| Formula | Space group | Method | Result |
|---|---|---|---|
| wadeite (ZrK2Si3O9) | - | DFT (r2SCAN) | hole effective mass mh* in the (001) plane 9.2 m0; hole effective mass along [001] 3.3 m0 |
| AgRhF6 | P21/c | DFT (r2SCAN) | hole effective mass mh* at 12° from the (001) normal 3.7 m0; valence-band hole effective mass at an angle of 12° to a 6.6 m0; mh* along b 7.2 m0 |
| Er2HoCs3Te6 | C2/m, #12 | r²SCAN+rVV10 | mh* along b 0.37 m0; hole effective mass along the a axis 0.37 m0; hole effective mass perpendicular to the ab plane 2.8 m0 |
| Cu3YPb2Sr2O8 | Pmna, #53 | DFT (r2SCAN) | hole effective mass along [001] 0.34 m0; hole effective mass along the a axis 0.50 m0 |
| MgCoBr4 | C2/m | r²SCAN+U+rVV10 | mh* along b 0.46 m0; hole effective mass along the a axis 3.4 m0 |
| ScTaP2O12S | Cc, #9 | DFT (r2SCAN) | hole effective mass along [001] 2.1 m0; mh* along b 10 m0; mh* normal to the bc plane 28 m0 |
| Na2SiP2 | Ibam, #72 | DFT (r2SCAN) | hole effective mass along [001] 0.68 m0; hole effective mass along the a axis 1.6 m0; mh* along b 13 m0 |
| Bi4Pt4Hf3 | I-42m, #121 | DFT (r2SCAN) | hole effective mass mh* in the (001) plane 0.29 m0; hole effective mass along [001] 25 m0 |
| KIBr | I4/mmm | r²SCAN+rVV10 | hole effective mass mh* in the (001) plane 1.2 m0; hole effective mass along [001] 18 m0 |
| MoVSc2O6 | R3, #146 | r²SCAN+U | hole effective mass mh* in the (001) plane 25 m0 |
| RuY3O7 | C2221, #20 | DFT (r2SCAN) | hole effective mass along the a axis 1.6 m0; mh* along b 35 m0 |
| AlPO4 | P21 | DFT (r2SCAN) | mh* along b 1.6 m0; hole effective mass along [001] 3.6 m0 |